Compound & Space group & Case & Theory & Remark & Result \\
\hline
V2Pt9In & P4/mmm & - & r²SCAN & - & maximum sphere-projected spin moment 1.40 Bohr magnetons \\
La5O2NS4 & C2/m & O vacancy, site 4i at 0.5 0 0.09 & r2SCAN with HSE06 band edges & further charges may be stable & (+2/+1) charge transition level above the VBM 1.33 eV; (+2/+1) charge transition level below the CBM 0.95 eV; (+1/0) charge transition level above the VBM 2.13 eV; (+1/0) charge transition level below the CBM 0.14 eV \\
NaPb2PuO6 & R3 & - & r²SCAN & - & spontaneous magnetization 0.077 T \\
gamma-TaNO & - & +1.2% biaxial strain parallel to (100) & r²SCAN & - & lowest zone-center optical phonon frequency (negative if imaginary) 67.44 1/cm; average electronic part of the relative permittivity 6.744; direction-averaged n(0) 2.597 \\
ordered Cd0.75Zn0.25Se & P-43m & Dy incorporated on the Cd sublattice, at the allowed chemical potentials that minimize its formation energy & r2SCAN+rVV10 with HSE06 band edges & - & defect formation energy with E_F halfway between the VBM and CBM 0.54 eV \\
La6NiGe2S14 & P3 & - & r²SCAN & - & onset of opposite-spin states below the top of the valence band 0.12 eV; energy of the other spin channel's band edge above the conduction band minimum 0.53 eV \\
C12H14AgF6N6P & C2/c & - & r2SCAN+rVV10 & - & conduction-band effective mass 5.10 m_e \\
simmonsite (Na2LiAlF6) & - & - & r²SCAN & - & C11 114 GPa; C12 36.8 GPa; C13 45.1 GPa; C22 114 GPa; C23 47.5 GPa; C33 107 GPa \\